K2Cu2ThS4 (C2/m); DFT (r2SCAN); conventional cell volume (Z = 2): 416.9 Å³
Ca2MgTl4Al2 (C2/m); DFT (r2SCAN); conventional cell volume: 457.6 Å³; number of formula units Z: 2
CdZnSeTe (I-4m2); DFT-PBE; volume of the conventional unit cell: 950.1 Å³; number of formula units Z: 8
triclinic Nb$_4$N$_4$S$_3$O (P1); DFT (LDA); volume of the unit cell (Z = 1): 156.7 Å³
WMo₂ReS₈ (#25); GFN1-xTB (tight binding) (remark: doubtful: it relaxed to a cell whose proportions differ from the given one's by over 8%); conventional cell volume (Z = 1): 209.4 Å³; volume per atom: 17.45 Å³
tetragonal NiGa$_2$ (P4/mmm); optB88-vdW; volume of the conventional unit cell: 46.98 Å³; number of formula units Z: 1; volume per atom: 15.66 Å³
Zr2TiRh3 (P4/mmm); DFT-PBEsol; cell volume V (Z = 1): 97.19 Å³
Rb2SrCl4 (Pbam); r2SCAN+rVV10; unit cell volume: 467.0 Å³; number of atoms in the cell: 14